Simulation summary

Task: estimate the rVV10+SOC result for MgNbCo$_2$ (space group Fm$\bar{3}$m) (remark: other calculations of this phase find no net moment).
Answer: magnetic moment per formula unit 1.02 μB

Q: What does r2SCAN give for Rb2AlF5 (space group P4/mmm)?
A: The net moment is 0.00 μB/formula unit.

Task: estimate the r²SCANh result for InAl$_7$N$_8$ (space group Cm).
Answer: total spin moment 0.00 μB/formula unit

Q: What does LDA give for Ag$_2$Cr$_2$TiSe$_6$ (space group P$\bar{3}$1m) (remark: other calculations of this phase find no net moment)?
A: The total magnetic moment is 5.76 μB per formula unit.

Q: What does LDA give for chromite (FeCr$_2$O$_4$)?
A: The magnetic moment is 1.00 μB/formula unit.

Q: What does PBEsol give for MnPd$_3$ (space group P6$_3$/mmc)?
A: The net moment is 4.74 μB/formula unit.

Task: estimate the r2SCAN result for Na$_3$Li (space group Immm).
Answer: net magnetic moment 0.00 μB per formula unit

Task: estimate the r2SCAN result for AuS (space group Imma).
Answer: total magnetic moment 0.00 μB/formula unit

Q: What does r2SCAN give for Y2Fe15Al2 (space group R-3m)?
A: The total magnetic moment per formula unit is 36.70 μ_B.

Q: What does r2SCAN give for KInCl$_4$ (space group Cmcm)?
A: The total magnetic moment per formula unit is 0.00 μB.

Task: estimate the r2SCAN result for V$_3$RuTe$_6$ (space group R$\bar{3}$) (remark: not the ground state).
Answer: net magnetic moment 5.63 μB per formula unit

Q: What does r2SCAN give for Gd$_2$W$_3$O$_{12}$ (space group Pbcn) (remark: the magnetic order is undecided)?
A: The magnetic moment is 0.00 μB per formula unit.